According to r2SCAN + SOC, Ag3CrF6 (R-3c) has a spin magnetisation of 0.24 T.
At the r2SCAN level, CaMgIn2 (Pnma) shows a density of states at the Fermi level of 0.37 per eV per atom.
At the r2SCAN+rVV10 level, the 121Sb nuclear gamma resonance (NGR) spectrum of Cs5SbS4Br2 (Amm2) shows a δ(Sb) relative to InSb of 2.96 mm/s, a Sb Mössbauer quadrupole coupling constant e²qQ of -0.48 mm/s, an EFG Vzz (Sb) of 1.10 ×10²¹ V/m² and an asymmetry parameter η of the Sb EFG tensor of 0.83.
According to r2SCAN, SrZnOSe (P6_3mc) has a root-mean-square displacement of strontium along the c axis at 298 K of 0.116 Å, a r.m.s. amplitude of thermal vibration of Sr transverse to the c-axis at T = 298 K of 0.089 Å, a root-mean-square displacement of zinc along the c axis at 298 K of 0.096 Å, a r.m.s. amplitude of thermal vibration of Zn transverse to the c-axis at T = 298 K of 0.111 Å, a root-mean-square displacement of oxygen along the c axis at 298 K of 0.096 Å and a r.m.s. amplitude of thermal vibration of O transverse to the c-axis at T = 298 K of 0.101 Å.
At the LAK level, Bi2S2Se (Immm) shows a hole effective mass mh* harmonically averaged over directions of 0.302 m_e.
At the r2SCAN+rVV10 level, Cs5PtO2Se (P4/mmm) shows an in-plane (ab) hole effective mass of 2.9 m_e and a hole eff. mass (c direction) of 5.2 m_e.
According to r2SCAN with HSE06 band edges, the Ge_Al defect in MgTiIrAl (F-43m) (Δμ at the growth limit of lowest defect ΔHf) has a defect formation energy at the valence band maximum (q = +1) of 0.38 eV and a defect formation energy at the valence band maximum (q = 0) of 1.99 eV.
At the r2SCAN+rVV10 level, amorphous Hf–Al–O–N (34.4 at.% Hf, 2.6 at.% Al, 43.5 at.% O and 19.5 at.% N) (remark: a learned potential made the glass) shows a high-frequency relative permittivity (ε∞) of 5.37 and a static dielectric constant ε0 of 22.7.
At the r2SCAN+rVV10 with HSE06 band edges level, the Si_Al defect in Cu2InAlTe4 (I-42m) (Δμ at the growth limit of lowest defect ΔHf) shows a defect formation energy with EF halfway between the VBM and CBM of 0.65 eV.
According to r2SCAN, Sc4Ir5Zn (P4/mmm) has a R(450 nm) of 38 %, a R(550 nm) of 51 %, a R(633 nm) of 60 % and a R(650 nm) of 62 %.
According to r2SCAN, cubic Laves phase SrIr2 (remark: without LO-TO splitting) has a highest optical phonon frequency at Γ of 188 1/cm.
At the r2SCAN+U+rVV10 level, Mg2NiI6 (P-31m) shows an exfoliation energy of 12.5 meV/Å^2, an energy of exfoliation of 60 meV per atom and a single-layer ionisation potential of 6.53 eV.